First-principles data

Ni5CrSb (#123) was studied in r²SCAN, where its hull distance equals 89 meV atom⁻¹, its cohesive energy equals 4.17 eV per atom, its density of states at the Fermi level equals 0.54 per eV per atom, its Sommerfeld parameter γ from the bare DOS at EF equals 8.82 mJ/(mol K²), its mass per unit volume equals 8.59 g/cc and its spin-orbit-corrected formation energy per atom equals 0.018 eV per atom.

Within PBEsol+DMFT, Pd6AgGa2 (Fmmm) is found to have a Sommerfeld parameter γ of 6.318 mJ/(mol K²).

Within r²SCAN, Pt3Al2 (I4/mmm) is found to have a hull distance of 76 meV atom⁻¹, a cohesive energy of 5.76 eV per atom, a density of states at the Fermi level of 0.32 per eV per atom, a Sommerfeld parameter γ from the bare DOS at EF of 3.75 mJ/(mol K²), a mass per unit volume of 14.54 g/cc and a spin-orbit-corrected formation energy per atom of -0.871 eV per atom.

In3Zr4Hf2C3 (#15) was studied in r²SCAN, where its hull distance equals 0.0 meV atom⁻¹, its cohesive energy equals 6.29 eV per atom, its density of states at the Fermi level equals 0.25 per eV per atom, its Sommerfeld parameter γ from the bare DOS at EF equals 7.0 mJ/(mol K²), its mass per unit volume equals 8.42 g/cc and its spin-orbit-corrected formation energy per atom equals -0.831 eV per atom.

Within r²SCAN+rVV10, KGaCl4 (Pnna) is found to have a vibrational contribution to the entropy at 50 K of 40.8 J/(mol K), a vibrational contribution to the entropy at 100 K of 97.2 J/(mol K), a vibrational contribution to the entropy at 200 K of 177.6 J/(mol K), a vibrational contribution to the entropy at 298 K of 231.6 J/(mol K), a vibrational contribution to the entropy at 600 K of 332.4 J/(mol K) and a vibrational contribution to the entropy at 1000 K of 408.0 J/(mol K).

Within r²SCAN, Ti10Ga6N (P-31m) is found to have a vibrational contribution to the entropy at 50 K of 29 J/(mol K), a vibrational contribution to the entropy at 100 K of 124 J/(mol K), a vibrational contribution to the entropy at 200 K of 321 J/(mol K), a vibrational contribution to the entropy at 298 K of 468 J/(mol K), a vibrational contribution to the entropy at 600 K of 748 J/(mol K) and a vibrational contribution to the entropy at 1000 K of 960 J/(mol K).

Within r²SCAN+rVV10, PuLiCs2I6 (#12) is found to have a vibrational contribution to the entropy at 50 K of 168 J/(mol K), a vibrational contribution to the entropy at 100 K of 306 J/(mol K), a vibrational contribution to the entropy at 200 K of 467 J/(mol K), a vibrational contribution to the entropy at 298 K of 564 J/(mol K), a vibrational contribution to the entropy at 600 K of 737 J/(mol K) and a vibrational contribution to the entropy at 1000 K of 864 J/(mol K).

Y2MnS4 (Fd-3m) was studied in r²SCAN, where its isochoric molar heat capacity at 50 K equals 38.5 J/(mol K), its isochoric molar heat capacity at 100 K equals 95.9 J/(mol K), its isochoric molar heat capacity at 200 K equals 146.3 J/(mol K), its isochoric molar heat capacity at 298 K equals 161.0 J/(mol K), its isochoric molar heat capacity at 600 K equals 170.8 J/(mol K) and its isochoric molar heat capacity at 1000 K equals 173.6 J/(mol K).

Cr8GaCu3Se16 (#160) was studied in r²SCAN, where its hull distance equals 2 meV atom⁻¹, its cohesive energy equals 3.71 eV per atom, its density of states at the Fermi level equals 0.31 per eV per atom, its Sommerfeld parameter γ from the bare DOS at EF equals 20.4 mJ/(mol K²) and its mass per unit volume equals 5.67 g/cc.

Within r²SCAN, Sr10Si10O (Immm) is found to have a hull distance of 3 meV atom⁻¹, a cohesive energy of 3.98 eV per atom, a density of states at the Fermi level of 0.28 per eV per atom, a Sommerfeld parameter γ from the bare DOS at EF of 13.9 mJ/(mol K²) and a mass per unit volume of 3.50 g/cc.

Within r²SCAN, BaCu2Al (R-3m) is found to have a hull distance of 0.0 meV atom⁻¹, a cohesive energy of 3.58 eV per atom, a density of states at the Fermi level of 0.47 per eV per atom, a Sommerfeld parameter γ from the bare DOS at EF of 4.44 mJ/(mol K²) and a mass per unit volume of 5.27 g/cc.

Y3Se (#187) was studied in r²SCAN+rVV10, where its hull distance equals 88 meV atom⁻¹, its cohesive energy equals 4.87 eV per atom, its density of states at the Fermi level equals 0.64 per eV per atom, its Sommerfeld parameter γ from the bare DOS at EF equals 6.08 mJ/(mol K²) and its mass per unit volume equals 4.91 g/cc.

doubly substituted Ni3Sn (Ni → Co at 4 of 18 Ni sites, Sn → Sb at 2 of 6 Sn sites) was studied in r²SCAN (remark: it fails the test of stability), where its relative volume change upon formation from the pure elements equals -16.12 %, its enthalpy of formation equals -0.0621 eV/atom and its energy above the convex hull of competing phases equals 0.0911 eV/atom.

BiSnZr6 (#200) was studied in r²SCAN, where its hull distance equals 41 meV atom⁻¹, its cohesive energy equals 5.29 eV per atom, its density of states at the Fermi level equals 1.30 per eV per atom, its Sommerfeld parameter γ from the bare DOS at EF equals 24.56 mJ/(mol K²), its mass per unit volume equals 7.99 g/cc and its spin-orbit-corrected formation energy per atom equals -0.316 eV per atom.

Within r²SCAN, PtPd2Ni (#123) is found to have a hull distance of 42 meV atom⁻¹, a cohesive energy of 4.66 eV per atom, a density of states at the Fermi level of 0.78 per eV per atom, a Sommerfeld parameter γ from the bare DOS at EF of 7.36 mJ/(mol K²), a mass per unit volume of 13.81 g/cc and a spin-orbit-corrected formation energy per atom of -0.027 eV per atom.

RhLaCa3O6 (#167) was studied in r²SCAN, where its vibrational contribution to the entropy at 50 K equals 16 J/(mol K), its vibrational contribution to the entropy at 100 K equals 62 J/(mol K), its vibrational contribution to the entropy at 200 K equals 164 J/(mol K), its vibrational contribution to the entropy at 298 K equals 248 J/(mol K), its vibrational contribution to the entropy at 600 K equals 421 J/(mol K) and its vibrational contribution to the entropy at 1000 K equals 557 J/(mol K).

GdGa (Cmcm) was studied in r²SCAN, where its hull distance equals 0.0 meV atom⁻¹, its cohesive energy equals 4.13 eV per atom, its density of states at the Fermi level equals 0.65 per eV per atom, its Sommerfeld parameter γ from the bare DOS at EF equals 3.06 mJ/(mol K²) and its mass per unit volume equals 7.72 g/cc.

Al11InMg17 (#8) was studied in r²SCAN, where its hull distance equals 9 meV atom⁻¹, its cohesive energy equals 2.47 eV per atom, its density of states at the Fermi level equals 0.31 per eV per atom, its Sommerfeld parameter γ from the bare DOS at EF equals 21.5 mJ/(mol K²) and its mass per unit volume equals 2.36 g/cc.

Pd12CuBi3 (P4/mmm) was studied in r²SCAN, where its hull distance equals 10 meV atom⁻¹, its cohesive energy equals 3.95 eV per atom, its density of states at the Fermi level equals 0.43 per eV per atom, its Sommerfeld parameter γ from the bare DOS at EF equals 16.3 mJ/(mol K²), its mass per unit volume equals 12.4 g/cc and its spin-orbit-corrected formation energy per atom equals -0.156 eV per atom.

Sc2HfPd3 (Cmmm) was studied in r²SCAN, where its hull distance equals 24 meV atom⁻¹, its cohesive energy equals 5.26 eV per atom, its density of states at the Fermi level equals 0.73 per eV per atom, its Sommerfeld parameter γ from the bare DOS at EF equals 10.26 mJ/(mol K²), its mass per unit volume equals 8.96 g/cc and its spin-orbit-corrected formation energy per atom equals -0.809 eV per atom.

AlV6Sb (#200) was studied in PBEsol+DMFT, where its Sommerfeld parameter γ equals 55.280 mJ/(mol K²).

Sr6NiZn (Amm2) was studied in r²SCAN, where its hull distance equals 68 meV atom⁻¹, its cohesive energy equals 2.12 eV per atom, its density of states at the Fermi level equals 0.82 per eV per atom, its Sommerfeld parameter γ from the bare DOS at EF equals 15.44 mJ/(mol K²) and its mass per unit volume equals 3.00 g/cc.

Within r²SCAN, Ga4Pd13Y6 (#229) is found to have a hull distance of 12 meV atom⁻¹, a cohesive energy of 4.79 eV per atom, a density of states at the Fermi level of 0.41 per eV per atom, a Sommerfeld parameter γ from the bare DOS at EF of 21.8 mJ/(mol K²) and a mass per unit volume of 8.57 g/cc.

Within r²SCAN, CsPt4O8 (R-3m) is found to have a hull distance of 37 meV atom⁻¹, a cohesive energy of 4.27 eV per atom, a density of states at the Fermi level of 0.53 per eV per atom, a Sommerfeld parameter γ from the bare DOS at EF of 16.2 mJ/(mol K²), a mass per unit volume of 7.16 g/cc and a spin-orbit-corrected formation energy per atom of -0.744 eV per atom.

Ni3AgSb8 (R-3) was studied in r²SCAN, where its hull distance equals 68 meV atom⁻¹, its cohesive energy equals 3.18 eV per atom, its density of states at the Fermi level equals 0.32 per eV per atom, its Sommerfeld parameter γ from the bare DOS at EF equals 8.9 mJ/(mol K²), its mass per unit volume equals 8.01 g/cc and its spin-orbit-corrected formation energy per atom equals -0.075 eV per atom.

Within PBEsol+DMFT, Ni3MgS4 (#215) (cell parameters taken from MnNi3S4) is found to have a Sommerfeld parameter γ of 18.344 mJ/(mol K²).

Within PBEsol+DMFT, the (010) surface of TiIr2 (Cmmm) (11.8 Å film) is found to have a Sommerfeld parameter γ of 5.094 mJ/(mol K²).

IrRh4Y2B4 (#69) was studied in r²SCAN, where its hull distance equals 0.0 meV atom⁻¹, its cohesive energy equals 6.44 eV per atom, its density of states at the Fermi level equals 0.30 per eV per atom, its Sommerfeld parameter γ from the bare DOS at EF equals 7.7 mJ/(mol K²), its mass per unit volume equals 9.20 g/cc and its spin-orbit-corrected formation energy per atom equals -0.806 eV per atom.

In4S3 (#58) was studied in r²SCAN+rVV10, where its isochoric molar heat capacity at 50 K equals 71.4 J/(mol K), its isochoric molar heat capacity at 100 K equals 119.0 J/(mol K), its isochoric molar heat capacity at 200 K equals 155.4 J/(mol K), its isochoric molar heat capacity at 298 K equals 165.2 J/(mol K), its isochoric molar heat capacity at 600 K equals 172.2 J/(mol K) and its isochoric molar heat capacity at 1000 K equals 173.6 J/(mol K).

Within r²SCAN, BaSr8 (I4/mmm) is found to have a hull distance of 12 meV atom⁻¹, a cohesive energy of 1.82 eV per atom, a density of states at the Fermi level of 0.78 per eV per atom, a Sommerfeld parameter γ from the bare DOS at EF of 16.56 mJ/(mol K²) and a mass per unit volume of 2.65 g/cc.

WMgSrBaO6 (#216) was studied in r²SCAN, where its vibrational contribution to the entropy at 50 K equals 20 J/(mol K), its vibrational contribution to the entropy at 100 K equals 68 J/(mol K), its vibrational contribution to the entropy at 200 K equals 157 J/(mol K), its vibrational contribution to the entropy at 298 K equals 229 J/(mol K), its vibrational contribution to the entropy at 600 K equals 381 J/(mol K) and its vibrational contribution to the entropy at 1000 K equals 503 J/(mol K).

Within r²SCAN+rVV10, NiBa2As2 (#12) is found to have a hull distance of 85 meV atom⁻¹, a cohesive energy of 4.10 eV per atom, a density of states at the Fermi level of 0.63 per eV per atom, a Sommerfeld parameter γ from the bare DOS at EF of 7.40 mJ/(mol K²) and a mass per unit volume of 5.91 g/cc.